Simulation summary

Calculations on the Y-N pair (Y_{Ge}–N_{O}) in α-quartz GeO2 in P3_121, #152 with HSE06 (remark: N_O–Y_Ge can rearrange into a lower defect; Y_Ge can rearrange into a lower defect) yield a binding energy (positive if they attract) (Fermi level at the conduction band's bottom) of -0.59 eV and a binding energy (positive if they attract) (between neutral defects) of 1.22 eV.